| Crystal | Symmetry | System | Theory | Remark | Result |
|---|---|---|---|---|---|
| tetragonal Al₂SiTe | I-42d | Te vacancy | r2SCAN+rVV10 with HSE06 band edges | - | emission width at 300 K (electron capture at charge +1) 0.36 eV |
| orthorhombic La₂WO₆ | Pmn2₁ | F atom occupying an O lattice site, 2a position with (x, y, z) = (0, 0.01, 0.54) | r2SCAN with HSE06 band edges | further charges may be stable | emission width at 300 K (hole capture at charge 0) 0.69 eV |
| TiSn3O8 | Immm | Al on Ti's site | DD-RSH-CAM | further charges may be stable | emission width at 300 K (electron capture at charge 0) 0.75 eV |
| LiNbO3-type magnesium metastannate | - | Li atom occupying a Mg lattice site | r2SCAN with HSE06 band edges | further charges may be stable | emission width at 300 K (electron capture at charge 0) 0.66 eV |
| monoclinic Sr₂TiO(PO₄)₂ | Cc | Sr vacancy, 4a position with (x, y, z) = (-0.0, 0.04, -0.0) | r2SCAN with HSE06 band edges | - | emission width at 300 K (electron capture at charge -1) 0.80 eV |
| monoclinic InSbS | C2/m | Cl atom occupying a S lattice site | r2SCAN+rVV10 with HSE06 band edges | further charges may be stable | emission width at 300 K (hole capture at charge -1) 0.28 eV |
| ordered inverse spinel zinc orthotitanate | - | antisite Ti on the Zn sublattice, 4a position with (x, y, z) = (0, 0.24, 0) | r2SCAN with HSE06 band edges | further charges may be stable | emission width at 300 K (hole capture at charge +1) 0.62 eV |
| orthorhombic BaAl₄S₇ | Pmn2₁ | Ba vacancy | r2SCAN with HSE06 band edges | further charges may be stable | emission width at 300 K (electron capture at charge -1) 0.44 eV |
| WZ aluminum arsenide | - | As vacancy | r2SCAN with HSE06 band edges | further charges may be stable | emission width at 300 K (hole capture at charge 0) 0.40 eV |
| orthorhombic MgCd₂Se₂S | Cmc2₁ | Cr atom occupying a Mg lattice site | r2SCAN+rVV10 with HSE06 band edges | - | emission width at 300 K (electron capture at charge +1) 0.33 eV |
| olivine-type Mg₂SiS₄ | Pnma | Si vacancy | r2SCAN with HSE06 band edges | further charges may be stable | emission width at 300 K (electron capture at charge +1) 0.54 eV |
| monoclinic SrO₂ (strontium peroxide) | C2/c | Cl atom occupying an O lattice site | r2SCAN with HSE06 band edges | - | emission width at 300 K (electron capture at charge 0) 0.66 eV |
| clinopyroxene magnesium metagermanate | C2/c | O self-interstitial | r2SCAN with HSE06 band edges | further charges may be stable | emission width at 300 K (hole capture at charge -2) 0.64 eV |
| monoclinic In₂Te₂Se | Cc | Te self-interstitial | r2SCAN+rVV10 with HSE06 band edges | - | emission width at 300 K (electron capture at charge +1) 0.26 eV |
| orthorhombic BaCaGa₄O₈ | Imm2 | Co atom occupying a Ga lattice site | r2SCAN with HSE06 band edges | further charges may be stable | emission width at 300 K (electron capture at charge +1) 0.65 eV |
| monoclinic Na₄MgTeO₆ | C2 | F atom occupying an O lattice site, on the 4c site with fractional coordinates (0.24, 0.35, 0.71) | r2SCAN with HSE06 band edges | - | emission width at 300 K (hole capture at charge 0) 0.79 eV |